Task: estimate the phonons alone in PBEsol, with the spins held in order, at 300 K result for tetragonal Fe$_3$Co$_4$Ni$_8$Ga [#139].
Answer: phonon-limited electrical resistivity at 300 K 3.72 μΩ-cm and electron MFP for e-ph scattering ℓ$_e$-ph(300 K) 43.0 nm

Q: What does phonons alone in r2SCAN, at 300 K give for rhombohedral Sc$_2$TiB$_4$N [#166] (spin-orbit: if heavy)?
A: The phonon-limited electrical resistivity at 300 K is 14.45 μΩ-cm and the electron λ$_{mfp}$ (300 K, r2SCAN, any SOC correction applied) is 12.7 nm.

Task: estimate the phonons alone in r2SCAN, at 300 K result for hexagonal NbBeSi [#194] (spin-orbit: if heavy).
Answer: phonon-limited electrical resistivity at 300 K 16.40 μΩ-cm and electron λ$_{mfp}$ (300 K, r2SCAN, any SOC correction applied) 8.0 nm

Task: estimate the phonons alone in r2SCAN, at 300 K result for Li4Zn2GaAl [P-4m2] (spin-orbit: if heavy).
Answer: phonon-limited electrical resistivity at 300 K 7.16 μΩ-cm and electron λ$_{mfp}$ (300 K, r2SCAN, any SOC correction applied) 16.0 nm